Calculated properties

Crystal; Space group; Case; measured; Method; Result
strontium titanate; #74; -; SrTiO3 (perovskite): band gap 3.2 eV (indirect, approximate); GGA-PBEsol; calculated VBM–CBM gap 1.96 eV
YPt2In; #194; (10-10) surface, outermost layer YPt2, subsurface YPt2 and, on the other side, outermost layer 2 In, subsurface YPt2; -; r²SCAN; "surface energy averaged over both terminations 1.38 J m⁻²; average of the principal surface stresses (mean of both faces, tension positive) 1.4 N/m"
orthorhombic Nd2NiO4; #64; -; -; r2SCAN+U; "density 7.44 g/cc; decomposition energy ΔEd (compound minus competing phases) 28 meV atom⁻¹"
monoclinic In2Ge2O7(010) on rhombohedral Ga2O3(0001); -; -; -; r2SCAN+rVV10; "ideal work of separation 1.90 J m⁻²; minimum distance across the interface d_min 1.85 angstrom; interface dipole 0.25 eV"
Cu2Al2Te3S; #5; H interstitial (H_i), Δμ at the growth limit of lowest defect ΔHf; -; r2SCAN+rVV10 with HSE06 band edges; "defect formation energy ΔHD,q (q = +1, EF = EV) 1.19 eV; defect formation energy ΔHD,q (q = 0, EF = EV) 2.02 eV; defect formation energy ΔHD,q (q = -1, EF = EV) 2.30 eV"
Fe3IrSi4; #146; -; -; r²SCAN; "logarithmic volume derivative of the magnetic moment 3.10; bulk modulus 195 GPa"
Y3ONS2; C2/m; -; -; r²SCAN; "mean onsite force constant of the yttrium atoms 198 N/m; mean onsite force constant of the oxygen atoms 169 N/m; mean onsite force constant of the nitrogen atoms 207 N/m; mean onsite force constant of the sulfur atoms 107 N/m"
Hf4Pt4Zn3Cd; #2; +2.4% isotropic strain within the (010) plane; -; r²SCAN; "a-axis lattice constant 5.084 angstrom; unit cell dimension b 6.819 angstrom; c-axis lattice parameter 7.082 angstrom; density 13.95 g/cc; average nearest-neighbor distance 2.678 angstrom; shortest bond length from Zn to its first coordination sphere 2.603 angstrom"
CsZn4Sb3O12; #146; -; -; r²SCAN; "hull distance 1 meV atom⁻¹; atomisation energy per atom 4.07 eV atom⁻¹; density 6.16 g/cc; formation energy E_f calculated with spin–orbit coupling (SOC) -1.648 eV atom⁻¹"
InGaAs (In content 68.75%)–InAs heterointerface, (001) orientation, at the in-plane lattice constant of InP; -; -; -; HSE06 + spin-orbit coupling; "Ec(InAs) - Ec(In0.6875Ga0.3125As) -0.068 eV; Ev(In0.6875Ga0.3125As) - Ev(InAs) -0.090 eV; calculated band gap of In0.6875Ga0.3125As 0.477 eV; calculated band gap of InAs 0.319 eV"
Li4PdGeO6; C2; -; -; r²SCAN; "electron occupation of the 4d subshell per palladium atom 7.9; Pd 4d-band center vs. VBM (occupied states) -3.54 eV; electron occupation of the 4s subshell per germanium atom 0.6; Ge 4s-band center vs. VBM (occupied states) -7.15 eV; electron occupation of the 4p subshell per germanium atom 0.9; Ge 4p-band center vs. VBM (occupied states) -4.60 eV"
MnInMoF6; #163; -; -; r2SCAN+U; "Curie temp. 16 K; mean-field transition temperature TMF 44 K; Curie–Weiss temperature 39 K; spin-wave bandwidth 12 meV"